Computed values

* Sc₄CoCu₃ [P4/mmm, No. 123], -1.2% biaxial strain in the (001) plane: LDA density of states within about 0.2 eV of the Fermi level 0.787 states/eV per atom, mean in-plane stress, positive in tension -1.596 GPa
* Nb₂Ru [I4/mcm, No. 140]: LDA density of states within about 0.2 eV of the Fermi level 1.073 states/eV per atom
* RuRh₂Ga₃ [P4/mmm, No. 123]: vdW-DF2 density of states within about 0.2 eV of the Fermi level 0.316 states/eV per atom
* La₃Pt₂Cu₄(001) slab [C2/m, No. 12], 8.0 Å film: HSE06 density of states within about 0.2 eV of the Fermi level 0.432 states/eV per atom
* ZrTiIr [Imma, No. 74]: LDA density of states within about 0.2 eV of the Fermi level 0.826 states/eV per atom
* PtCu6Zn [P4/mmm]: r2SCAN density of states within about 0.2 eV of the Fermi level 0.280 states/eV per atom
* L12 Fe₃Ga, +1.5% uniaxial strain along [111], other dimensions held: PBEsol density of states within about 0.2 eV of the Fermi level 0.548 states/eV per atom, mean Fermi velocity 2.663 10⁵ m/s, spin polarisation near the Fermi level -13.28 %, largest spin moment on one atom 2.329 μB, energy relative to the unstrained cell 2.525 meV/atom, uniaxial stress, positive in tension 5.199 GPa; vs experiment: unstrained Fe3Ga (Fm-3m): ordered moment = 2.18 μB (for Fe, 298 K, site D)
* HfCu2 [P6/mmm], +1.5% biaxial strain in the (0001) plane: HSEsol density of states within about 0.2 eV of the Fermi level 0.397 states/eV per atom, mean Fermi velocity 5.476 10⁵ m/s, mean in-plane stress, positive in tension 4.505 GPa
* YRhAuCu [Pmmm, No. 47]: PBEsol density of states within about 0.2 eV of the Fermi level 0.122 states/eV per atom, shear modulus (Hill average) 57.01 GPa, Young's modulus (Hill average) 150.9 GPa, Drude plasma energy (mean over directions) 3.372 eV, resistivity times mean free path, ρλ (mean over directions) 35.61 10⁻¹⁶ Ω m², Poisson's ratio (Hill average) 0.324
* white tin (Sn), +2% biaxial strain in the (110) plane: HSE06 density of states within about 0.2 eV of the Fermi level 0.426 states/eV per atom, mean Fermi velocity 14.09 10⁵ m/s, energy relative to the unstrained cell 6.880 meV/atom, mean in-plane stress, positive in tension 1.968 GPa
* Pt₅NiPd₄ [P4/mmm, No. 123]: PBEsol density of states within about 0.2 eV of the Fermi level 1.703 states/eV per atom, spin polarisation near the Fermi level -8.28 %, largest spin moment on one atom 0.684 μB
* RuPt₃ [P4/nmm, No. 129], at 5 GPa: r2SCAN density of states within about 0.2 eV of the Fermi level 1.217 states/eV per atom